{"compound": "CoPdTe₄", "space_group": "#10", "method": "r2SCAN+rVV10", "E_hull [meV/atom]": 8, "cohesion energy [eV/atom]": 3.51, "electronic density of states at the Fermi level N(E_F) [per eV per atom]": 0.34, "band-structure Sommerfeld coefficient γ_band [mJ/(mol K²)]": 4.86, "volumetric mass density [g/cm³]": 7.94, "ΔE_f with SOC [eV/atom]": -0.262}
{"compound": "PtSrTe", "space_group": "#194", "method": "r2SCAN+rVV10", "E_hull [meV/atom]": 140, "cohesion energy [eV/atom]": 4.75, "electronic density of states at the Fermi level N(E_F) [per eV per atom]": 0.04, "band-structure Sommerfeld coefficient γ_band [mJ/(mol K²)]": 0.30, "volumetric mass density [g/cm³]": 8.71, "ΔE_f with SOC [eV/atom]": -1.181}
{"compound": "CGaTa₃", "space_group": "#63", "method": "r2SCAN meta-GGA", "E_hull [meV/atom]": 4, "cohesion energy [eV/atom]": 7.42, "electronic density of states at the Fermi level N(E_F) [per eV per atom]": 0.38, "band-structure Sommerfeld coefficient γ_band [mJ/(mol K²)]": 4.45, "volumetric mass density [g/cm³]": 14.23, "ΔE_f with SOC [eV/atom]": -0.570}
{"compound": "CaPdIn4", "space_group": "Pmma", "method": "r2SCAN meta-GGA", "E_hull [meV/atom]": 59, "cohesion energy [eV/atom]": 3.11, "electronic density of states at the Fermi level N(E_F) [per eV per atom]": 0.35, "band-structure Sommerfeld coefficient γ_band [mJ/(mol K²)]": 4.86, "volumetric mass density [g/cm³]": 7.08}